Calculated properties

When monoclinic NaGaP in No. 12 is calculated with r2SCAN+rVV10, the cell volume is 718.2 Å³, the number of formula units Z is 12 and the volume per atom is 19.95 Å³. When tetragonal CdZr2Au3 in No. 123 is calculated with PET-OMAD-S (machine-learned potential), the cell volume (Z = 1) is 112.5 Å³ and the volume per atom is 18.75 Å³. We ran MACE-MPA-0 (machine-learned potential) on monoclinic Sr2CuPBi in No. 11 and found that its cell volume is 306.5 Å³, its number of formula units Z is 2 and its volume per atom is 30.65 Å³. When tetragonal Hf2NbBi in No. 123 is calculated with r2SCAN, the cell volume (4 atoms) is 85.80 Å³ and the volume per atom is 21.45 Å³.